Computed values

With r²SCAN, we obtain for monoclinic lithium strontium osmium oxide (LiSr3OsO6) (C2/c, monoclinic) a K0 of 101 GPa.

With r²SCAN, we obtain for hexagonal Hg4OF6 (P63mc, hexagonal) a computed band gap of 0.66 eV.

With r2SCAN+rVV10, we obtain for orthorhombic ZrHI3 (Ima2, orthorhombic) an E above hull of 52 meV/atom, a cohesive energy Ec of 3.38 eV atom⁻¹, a theoretical density of 3.74 g cm⁻³ and a DFT+SOC formation energy of -0.832 eV atom⁻¹.

With r²SCAN, we obtain for LaPt4P6 (C2/c) a plasma energy ħω_p of 2.28 eV, a root mean square (RMS) electron velocity on the Fermi surface of 3.29 ×10⁵ m/s, a ρ·λ of 36.4 ×10⁻¹⁶ Ω m², a lowest plasma frequency ωp of 1.77 eV, a maximum Drude plasma frequency of 2.99 eV and a best-axis ρλ of 26.2 ×10⁻¹⁶ Ω m².

With HSE, we obtain for orthorhombic Cu4K4SeS3 (Imm2, orthorhombic) a formation energy from the elements of -0.84 eV atom⁻¹.

With r2SCAN+rVV10 shifted to the HSE06 gap, we obtain for tetradymite (Bi14Te13S8) (R-3, rhombohedral) a computed absorption onset relative to the band gap of 0.38 eV, an E_onset (direct absorption, α = 10/μm) of 1.73 eV, an optical absorption coefficient for vertical transitions at a wavelength of 589 nm of 36 per μm and an ideal PCE at 0.5 μm absorber thickness (direct transitions only) of 21.2 %.

With HSE06 with spin–orbit coupling, we obtain for p-type conduction in trigonal yttrium silver zinc fluoride (YAgZnF6) (P-31c, trigonal) (remark: The holes are so heavy that they may hop rather than move in bands, which the calculation assumes) a Seebeck coefficient α for a doping density of 1e+18/cm³ at 600 K of 849 μV K⁻¹, a Seebeck coefficient α for a doping density of 1e+19/cm³ at 600 K of 650 μV K⁻¹, a Seebeck coefficient α for a doping density of 1e+20/cm³ at 600 K of 452 μV K⁻¹ and a Seebeck coefficient α for a doping density of 1e+21/cm³ at 600 K of 252 μV K⁻¹.

Calculations on tetragonal Mg2NF (I41/amd, tetragonal) (+1% isotropic strain within the (110) plane) with GGA-PBEsol (remark: without LO-TO splitting) yield a highest optical phonon frequency at Γ of 554 cm^-1.

Calculations on C5H11NO2S (C2/c) with r2SCAN+rVV10 shifted to the HSE06 gap yield a refractive index at 589 nm for light polarized at 31° to a of 1.65, a refractive index along the b axis at 589 nm of 1.65 and a principal refractive index at 589 nm (axis inclined 28° to c) of 1.70.

Calculations on monoclinic Sr2SiTe2Se2 (P21/m, monoclinic) with r2SCAN+rVV10 yield an average Bader charge of Sr of 1.53 e, an average Bader charge of Si of 1.62 e, an average Bader charge of Te of -1.01 e and an average Bader charge of Se of -1.33 e.

Calculations on rhombohedral yttrium magnesium scandium selenide (YMgSc4Se8) (R3m, rhombohedral) with r2SCAN+rVV10 yield a plasma energy ħω_p of 1.84 eV, a root mean square (RMS) electron velocity on the Fermi surface of 2.83 ×10⁵ m/s, a ρ·λ of 42.3 ×10⁻¹⁶ Ω m², a lowest plasma frequency ωp of 1.80 eV, a maximum Drude plasma frequency of 1.86 eV and a best-axis ρλ of 41.6 ×10⁻¹⁶ Ω m².

With r²SCAN, we obtain for tetragonal Sr-Ga compound SrGa5 (I4/mmm, tetragonal) a formation energy from the elements of -0.38 eV atom⁻¹.